Formula & Symmetry & Theory & Remark & Total magnetic moment [μB/formula unit] \\
\hline
triclinic C$_7$H$_7$Cl$_2$CuN$_7$ & P-1, #2 & mTASK & - & 1.00 \\
Cs2PuO2Br4 & C2/m & TASK & - & 2.00 \\
tetragonal ditantalum boride & I4/mcm, #140 & r²SCAN & - & 0.00 \\
hexagonal Mg$_2$Ni & - & r²SCAN & - & 0.00 \\
tetragonal Co6 Sc4 Ta1 Ti1 & I4/mmm, #139 & r²SCAN & doubtful; another spin order may be lower & 3.40 \\
EuZnSi & Immm & GGA-PBEsol & another spin order may be lower & 6.97 \\
orthorhombic Br2 Cl1 Tl1 & Pnna, #52 & r2SCAN+rVV10 & - & 0.00 \\
trirutile Ta$_2$VO$_6$ & - & r2SCAN+rVV10 & - & 0.00 \\
tetragonal Al9 P1 & P4/mmm, #123 & r²SCAN & - & 0.00 \\
monoclinic O4 Sc2 Y1 & Pm, #6 & r²SCAN & - & 0.16 \\
ThBrCl & P-3m1 & r2SCAN+rVV10 & - & 0.00 \\
fcc yttrium(III) hydride & - & r²SCAN & - & 0.00 \\
Ca2HgCdS4 & I-42m & HSE & - & 0.00 \\
monoclinic F3 Li2 Mn1 O1 & C2/m, #12 & r²SCAN & - & 4.00 \\
tetragonal B2 Cr1 Ta2 & P4/mbm, #127 & GGA-PBEsol & - & 0.00 \\
Li2PoBr6 & P-31m & r2SCAN+rVV10 & - & 0.00 \\
trigonal Co1 Fe1 Ni1 & P3m1, #156 & LDA & another spin order may be lower & 4.45 \\
tetragonal Pa1 Ru2 Si2 & I4/mmm, #139 & r²SCAN & the magnetic order is undecided & 0.32 \\
CaIrO3-type magnesium metasilicate & - & r²SCAN & - & 0.00 \\
trigonal Cl6 In1 K1 V1 & P-31c, #163 & r2SCAN+U+rVV10 & - & 0.00 \\
monoclinic vanadium tetraphosphide & C2/c, #15 & GGA-PBEsol & - & 0.00 \\
monoclinic Bi7 Cu16 O32 Ta1 & C2, #5 & r2SCAN+U & the magnetic order is undecided & 0.00 \\
tetragonal Fe1 Pt3 & P4/mmm, #123 & rSCAN & not the ground state & 4.27 \\
KNd2NbO6 & C2/m & r²SCAN & 4f moments left out & 0.00 \\
cubic manganese aluminum & Pm-3m, #221 & GGA-PBE & another spin order may be lower & 1.85 \\
rhombohedral As3 In3 V2 & R32, #155 & r²SCAN & another spin order may be lower & 4.47 \\
orthorhombic Co1 Fe1 Mn1 Ni5 & Amm2, #38 & GGA-PBEsol & another spin order may be lower & 10.18 \\
KOsO2F2 & P4/mbm & r2SCAN+rVV10 & - & 0.00 \\
Sr2RuSnO6 & P4/mmm & HSE & another spin order may be lower & 2.01 \\
monoclinic Co1 Mg1 O12 P4 & C2/c, #15 & r2SCAN+U & - & 0.00 \\
tetragonal Ba2 Nb1 O5 S1 Ti1 & P4mm, #99 & r²SCAN & - & 0.00 \\
trigonal Mo1 Nb1 Ti1 & P3m1, #156 & r²SCAN & - & 0.00 \\